1. CsN2H5S2O6 [P212121]: r2SCAN+rVV10 electron effective mass along [100] 0.48 m₀, electron effective mass along b 0.57 m₀, electron effective mass along c 0.59 m₀
2. Y5BS4 [I4/m]: r²SCAN plasma frequency 4.13 eV, v_F,rms 7.11 ×10⁵ m/s, electrical resistivity times electron MFP 20.7 ×10⁻¹⁶ Ω m², ω_p,min 3.92 eV, Drude plasma energy (maximum over directions) 4.52 eV, product of resistivity and electron mean free path along the most favourable axis 17.5 ×10⁻¹⁶ Ω m²
3. Sr6HfO8 [Fm-3m]: SevenNet-0 (machine-learned potential) Voigt–Reuss–Hill shear modulus 49.74 GPa, modulus of elasticity (Hill average) 125.5 GPa, elastic tensor component C11 155.9 GPa, elastic tensor component C12 53.33 GPa, elastic tensor component C44 48.75 GPa, Poisson's ratio (Voigt–Reuss–Hill average) 0.261
4. KAgAmTe3 [Cmcm]: r2SCAN+rVV10 formation enthalpy -0.9 eV per atom
5. MgCrB4 [Pbam]: r²SCAN occupation n_3d per Cr atom 5.0, Cr 3d-band center vs. VBM (occupied states) -2.89 eV, occupation n_2p per B atom 2.7, B 2p-band center vs. VBM (occupied states) -4.50 eV
6. fcc Cu(111)/orthorhombic NiSi(011) interface: r2SCAN+rVV10 ideal work of separation (W_sep) 3.02 J/m², minimum distance across the interface d_min 2.20 Å, junction contact potential 0.17 eV
7. Cd4SSe2Te [P3m1]: Stillinger-Weber (force field) frequency of the lowest Γ-point optical mode (negative values denote imaginary frequencies) 44.77 cm⁻¹
8. orthorhombic PtGe2(110)/cubic SrF2(110) interface: r2SCAN+rVV10 minimum distance across the interface d_min 2.26 Å, potential step due to the interface dipole 1.57 eV
9. Hf2MnPt9 [P4/mmm]: r²SCAN second-order elastic constant C11 335 GPa, second-order elastic constant C12 191 GPa, second-order elastic constant C13 193 GPa, second-order elastic constant C33 333 GPa, second-order elastic constant C44 127 GPa, second-order elastic constant C66 121 GPa
10. sodium ferrite [P41212], 300 K: r2SCAN+U κ_L,a 3.4 W/m·K, lattice thermal conductivity along the b axis 3.4 W/m·K, κ_L,c 5.0 W/m·K
11. LiMoO2 [P-1]: Boltzmann equation in r2SCAN off-diagonal share of the lattice thermal conductivity at room temperature from r2SCAN Boltzmann transport 8.04 %, lattice thermal conductivity anisotropy ratio κ_max/κ_min at room temperature (BTE, r2SCAN) 2.57, lattice contribution to the thermal conductivity along the least conducting axis at room temperature, calculated by solving the BTE with the r²SCAN functional 3.73 W/m·K, mean phonon Γ/ω at room temperature (r2SCAN BTE) 3.26 %, r2SCAN BTE lattice thermal conductivity at room temperature, averaged over x, y and z 7.13 W/m·K
12. BaCa2Au2 [I4/mmm]: r²SCAN ρλ figure of merit along the worst transport axis 23.2 ×10⁻¹⁶ Ω m²
13. barium hexaselenohypodiphosphate [P21/c], 600 K: r2SCAN+rVV10 percentage ratio of third-order to harmonic forces under classical thermal sampling 24, percentage contribution of four-phonon processes to the scattering of heat-carrying phonons 14, percent of lattice heat conduction due to interband phonon tunneling 28
14. NbMoSi4 [C2/m], P = 6 GPa: AM05 calculated energy band gap 0.0 eV
15. LaCo2Ga [R-3m]: r²SCAN modulus of the cobalt nuclear quadrupole coupling e²Qq/h 55.7 MHz, highest NQR transition frequency for Co 11.9 MHz, electric field gradient V_zz at Ga 10.5 ×10²¹ V/m², η_Q(Ga) 0.00, modulus of the gallium nuclear quadrupole coupling e²Qq/h 43.4 MHz, highest NQR transition frequency for Ga 21.7 MHz
16. Rb4In2S5 [P-1]: r2SCAN+rVV10 magnetic moment 0.0 μB/atom
17. HfMoS2Te2 [P-6m2]: r2SCAN+rVV10 elastic tensor component C44 9.92 GPa, Poisson's ratio (Voigt–Reuss–Hill average) 0.260
18. VMoF6 [R-3]: r2SCAN+U volume 13 Å³/atom
19. Y2Ni2Au [Cmmm]: r²SCAN DOS at the Fermi level (SOC included) 0.75 per eV per atom
20. NaLaCl4 [C2/c]: r2SCAN+rVV10 average Bader charge of Na 0.88 e, average Bader charge of La 2.15 e, average Bader charge of Cl -0.76 e
21. P63/mmc BN(0001) on P42/mnm FeF2(110): r2SCAN+rVV10 with HSE06 band edges VBO (BN − FeF2) -0.67 eV, CBO (BN − FeF2) 1.13 eV
22. La4Mg3Al [R-3m]: r²SCAN La-5d N(E_F) per eV per La atom 1.51, La-4f N(E_F) per eV per La atom 0.14, Al-3p N(E_F) per eV per Al atom 0.68
23. Cu2ZrTe3 [C2/m], P = 8 GPa: r²SCAN maximum first-shell Zr–neighbour separation r_max 2.974 Å, dilatation ΔV/V -12.37 %
24. CaAg2Zn3 [P6/mmm]: r²SCAN line resistivity at 8 nm linewidth and 300 K (square cross-section, r2SCAN) 17.2 micro-ohm cm
25. Er6Cu16Al7 [Fm-3m]: r²SCAN formation enthalpy -0.4 eV per atom
26. silver(II) nitrate [P21/c]: r2SCAN+rVV10 electron effective mass along c 1.5 m₀, electron effective mass along b 3.6 m₀
27. Ra2PCl [R-3m]: HSE06 calculated E_g^dir 1.89 eV, calculated E_g^SOC 1.75 eV, calculated E_g^dir (with SOC) 1.75 eV
28. Ca2Au5Ga4 [Fmmm]: r²SCAN Ca-3d N(E_F) per eV per Ca atom 0.36, Au-5d N(E_F) per eV per Au atom 0.086, Ga-4s N(E_F) per eV per Ga atom 0.065, Ga-4p N(E_F) per eV per Ga atom 0.40
29. KInGe [P4/nmm]: r²SCAN avg. Im ε_inter for λ from 800 to 2500 nm 3.5
30. Co24CS32 [R-3m], without spin polarization: r²SCAN mass density 5.07 g cm⁻³, E_coh per atom 4.19 eV per atom, density of states at the Fermi level 0.598 per eV per atom
31. Mn2SiO5 [Pnnm]: HSE06 calculated E_g^dir 2.89 eV
32. CrVAsO6 [P42nm]: r2SCAN+U ratio of bulk to shear moduli (K/G) 1.81, v_l 9.05 km/s, transverse sound velocity 5.10 km/s, Debye-averaged speed of sound 5.68 km/s, T_D 796 K, minimal lattice thermal conductivity (k_min) 2.4 W/m·K